Q: What does r2SCAN give for Ba₃Ag₃In₈ (space group Immm, #71)?
A: The shortest Ag–In distance is 2.86 angstrom and the shortest Ba–In distance is 3.56 angstrom.

Task: estimate the r2SCAN result for Zr4WZn3 (space group P4/mmm).
Answer: shear modulus 51.1 GPa, modulus of elasticity 134 GPa, lateral contraction ratio ν 0.31, density 8.31 g/cm^3, bulk modulus 120 GPa and universal anisotropy index A^U 0.57

Task: estimate the r2SCAN result for NaClO₄·H₂O (space group C2/c, #15).
Answer: bulk elastic modulus 16 GPa

Task: estimate the r2SCAN result for HfTiMoC₃ (space group R-3m, #166).
Answer: density 9.10 g/cm^3, energy above the convex hull of competing phases 101 meV per atom, atomization energy per atom 7.27 eV per atom and D(EF) 0.20 per eV per atom

Q: What does vdW-DF2 give for LiI (space group P-3m1, #164) (-0.5% uniaxial strain along [1-100])?
A: The strain energy is 0.043 meV per atom and the uniaxial stress σ (positive in tension) is -0.070 GPa.

Q: What does a learned potential, on a structure that the potential relaxed and DFT didn't give for LaBe₁₆AlSb₄O₂₈ (space group P1, #1)?
A: The MLIP-relaxed volume (no DFT relaxation) is 8.98 Å3/atom, the ΔEf with both energy and relaxation from an ML potential instead of DFT is -2.746 eV per atom and the MLP-predicted formation energy with respect to competing phases for a structure relaxed by the MLP only, without DFT is 79 meV per atom.

Task: estimate the HSE06+D3 result for LiAlP₂S₆ (space group P-31c, #163).
Answer: calculated band gap Eg 3.65 eV

Q: What does r2SCAN+U+rVV10 give for MoBr₂Cl₂ (space group C2/m, #12)?
A: The shortest Mo–Cl distance is 2.32 angstrom and the shortest Mo–Br distance is 2.59 angstrom.

Q: What does HSE06 give for a substitutional Gd impurity at the Cu site in BaCu₆Ge₂S₈ (space group Pbcm, #57) (site 8e at 0.44 0.59 0.55) (remark: 4f levels left out)?
A: The (2+/0) CTL above the VBM is 1.09 eV, the (2+/0) CTL below the CBM is 1.00 eV, the (0/2−) CTL above the VBM is 1.71 eV and the (0/2−) CTL below the CBM is 0.38 eV.

Q: What does WC give for ZrTiBSe (space group P-6m2, #187) (on the lattice of ZrTiCSe)?
A: The electronic density of states near the Fermi level (within about 0.2 eV) is 0.513 states/eV per atom.

Q: What does r2SCAN give for α-Gd₂Mo₃O₁₂?
A: The bulk elastic modulus is 76 GPa.

Q: What does HSE06 give for a substitutional Cl impurity at the O site in monoclinic CaGe₂O₅ (site 8f at 0.19 0.44 0.93)?
A: The (1+/1−) CTL above the VBM is 4.00 eV and the (1+/1−) CTL below the CBM is 0.62 eV.

Task: estimate the r2SCAN result for Mg₂Rh₂PdZn₅ (space group P4/mbm, #127).
Answer: electronic DOS at the Fermi energy 0.38 per eV per atom

Task: estimate the r2SCAN+rVV10 result for ordered Ge₀.₂₅Sn₀.₇₅S₁.₇₅Te₀.₂₅ (space group P3m1, #156) (on the lattice of HfSn3S7Te).
Answer: mean distance to the closest neighbouring atom 2.589 angstrom and mean distance d_avg of the 6 nearest atoms from the Ge site 2.505 angstrom

Q: What does r2SCAN with spin–orbit coupling give for holes in SmOBr (space group P4/nmm, #129)?
A: The (PF/τ)_max (300 K) is 12 ×10¹⁰ W/(m K² s), the (PF/τ)_max (600 K) is 27 ×10¹⁰ W/(m K² s) and the (PF/τ)_max (900 K) is 39 ×10¹⁰ W/(m K² s).

Task: estimate the r2SCAN+rVV10 result for rhombohedral Bi(0001) grown on rhombohedral InSe(0001).
Answer: shortest interatomic distance across the interface 3.52 angstrom and interface dipole -0.181 eV

Q: What does r2SCAN+U give for BaSrCaFeO₆ (space group F-43m, #216)?
A: The Ba 5d partial density of states at the Fermi level per eV per Ba atom is 0.043, the Sr 4d partial density of states at the Fermi level per eV per Sr atom is 0.050, the Ca 3d partial density of states at the Fermi level per eV per Ca atom is 0.014, the Fe 3d partial density of states at the Fermi level per eV per Fe atom is 0.012 and the O 2p partial density of states at the Fermi level per eV per O atom is 0.61.

Q: What does r2SCAN+D3(BJ)-ATM give for Ga substituting for Cd in Mg3CdS4 (space group P-43m) (1 in 8)?
A: The max. atomic spin moment ms is 0.274 μB.

Q: What does DD-r2SCANH with spin-orbit coupling give for CdIn₂SiN₄ (space group Pmn2₁, #31)?
A: The calculated band gap Eg is 2.16 eV.

Q: What does r2SCAN give for Sr₃AlN₃ (space group P6₃/m, #176)?
A: The distance to the convex hull is 49 meV per atom, the atomization energy per atom is 4.31 eV per atom and the density is 4.10 g/cm^3.

Q: What does r2SCAN give for Cu₅O₇ (space group C2/c, #15)?
A: The formation energy per atom is -0.62 eV per atom.

Q: What does LC-ωPBE give for TiBr₂ (space group R3m, #160) (on the lattice of TiCl2)?
A: The calculated smallest direct gap is 5.546 eV.

Q: What does r2SCAN give for VCrFeAl (space group F-43m)?
A: The V 3d partial density of states at the Fermi level per eV per V atom is 0.53, the Cr 3d partial density of states at the Fermi level per eV per Cr atom is 1.13, the Fe 3d partial density of states at the Fermi level per eV per Fe atom is 1.01 and the Al 3p partial density of states at the Fermi level per eV per Al atom is 0.077.

Q: What does r2SCAN+rVV10 give for the (102) surface of příbramite (CuSbSe₂) (outermost layer Se, subsurface 2 Cu)?
A: The energy of the lowest unoccupied surface state below the CBM is 0.23 eV and the half the trace of the surface stress tensor (tensile positive) is -0.2 N/m.